DFT results

* trigonal ordered MoSe0.5S1.5 [P3m1], Mo 3d core electrons, reference: molybdenum, in space group 229: DFT (r2SCAN) core-level binding energy referenced to the VBM 228.61 eV, shift in binding energy 0.71 eV, core-level shift excluding final-state screening 0.48 eV, screening contribution to the core-level shift 0.23 eV
* chalcopyrite CuAlSe2, Cr_Cu: r²SCAN with HSE06 band edges zero-phonon transition energy for electron capture by the q = +1 defect 1.39 eV, relaxation energy E_rel (electron capture, initial charge +1) 0.17 eV, ⟨ħω⟩ (e⁻ capture, initial q = +1) 29 meV, lower bound on the HR factor for electron capture at charge +1 5.9, classical barrier for nonradiative electron capture in the +1 charge state 2.12 eV, free-to-bound emission peak (radiative electron capture, initial q = +1) 1.21 eV